Calculated properties

compound  space group  system  theory  result
Zn3BeSe4  P-43m  -  G0W0 with spin-orbit coupling  calculated electronic band gap 3.27 eV
PdGa5  I4/mcm  [110]–[001] shear strain: +2.25%  DFT (r2SCAN)  N(E) within ~0.4 eV of E_F 0.236 states/eV per atom; energy relative to the unstrained structure 0.966 meV/atom; shear component of the stress tensor 0.782 GPa
SrAl2Se4  Cccm  Fe_Al, growth conditions giving the lowest defect formation energy  r2SCAN+rVV10 with HSE06 band edges  defect formation enthalpy with the Fermi energy at midgap 0.33 eV
ZrNbSe4  -  sheet  DFT (r2SCAN)  a 3.643 Å; lattice parameter b 6.349 Å; thickness between the outermost atoms 3.236 Å
CH3LaO7S  P43  -  r2SCAN+rVV10  carbon 2p occupation number per atom 1.9; occupied C 2p band centre relative to the VBM -5.73 eV; sulfur 3p occupation number per atom 1.2; occupied S 3p band centre relative to the VBM -5.94 eV; oxygen 2p occupation number per atom 4.8; occupied O 2p band centre relative to the VBM -2.81 eV
Ga–Sb–Te glass (15 at.% Ga, 10 at.% Sb and 75 at.% Te)  -  -  a learned potential  density 5.658 g cm⁻³; number density (ρ_N) 28.792 atoms/nm³; average coordination number Z 2.803
V8Pd  I4/mmm  -  DFT (LDA)  mean atomic volume 12.7 Å3/atom
RbIn2TaBr8  P2/m  -  r2SCAN+rVV10 shifted to the HSE06 gap  calculated energy difference ΔE (absorption onset minus band gap) 0.19 eV; direct absorption onset at α = 10 μm⁻¹ 1.18 eV; ideal solar conversion efficiency of a 0.5 micron thick PV cell without phonon-assisted absorption 24.1 %
orthorhombic Nb2B3 (010) on hexagonal LaCu2 (10-10)  -  -  r2SCAN+rVV10  work of separation W_sep 3.77 J/m^2; minimum interfacial distance 2.20 Å; contact potential difference Φ(film) − Φ(substrate) -0.03 eV
Sr2Au5Sn3  Ibam  -  DFT (r2SCAN)  electronic density of states at the Fermi level N(E_F) 0.37 per eV per atom
KTcP  P4/nmm  -  r2SCAN+rVV10  electronic density of states at the Fermi level N(E_F) 0.67 per eV per atom
Ca2MgMoO6  P21/c  T/K = 600  DFT (r2SCAN)  frequency ω at which the normalized cumulative κ_L of 100 nm grains reaches 50% 87 cm^-1; frequency ω at which the normalized cumulative κ_L of 100 nm grains reaches 90% 314 cm^-1